- LaSeO (space group I4/mmm): PET-OMAD-S+D3(BJ) (machine-learned potential) unit cell volume (Z = 4) 251.1 Å³, volume per atom 20.93 Å³
- Hg2Pb4SeTe5 (space group P3m1): HSE06 hybrid DFT unit cell volume 499.3 Å³, number of formula units Z 1
- silver(II) fluoride (AgF2) (space group C2): r2SCAN meta-GGA unit cell volume 172.0 Å³, number of atoms in the cell 12
- Ni3La2Ge (space group R-3m): r2SCAN meta-GGA unit cell volume (hexagonal axes, 18 atoms) 313.6 Å³
- rock-salt calcium selenide (space group Fm-3m): DFT-LDA unit cell volume (8 atoms) 196.9 Å³, volume per atom 24.61 Å³
- YHf3N5 (space group Cm): r2SCAN meta-GGA unit cell volume (Z = 2) 242.5 Å³
- potassium iron(II) fluoride (KFeF3) (space group Cmmm): r²SCAN+U unit cell volume (Z = 2) 139.6 Å³
- Te2SeSO8 (space group Cm): r2SCAN meta-GGA unit cell volume 365.6 Å³, number of formula units Z 2